orthorhombic Ba$_2$MgIr$_4$Si$_4$ (barium magnesium iridium silicide) (Cmcm) by r2SCAN → absorption of a small sphere in water (400 to 700 nm) 16 μm²/μm³, absorption of a small sphere in water (700 to 1350 nm) 7.2 μm²/μm³
BiTaO4 (Pnc2) by r2SCAN → largest Pockels coefficient 11.7 pm/V, largest n3r 148 pm/V, largest n3r over the permittivity along the field 5.04 pm/V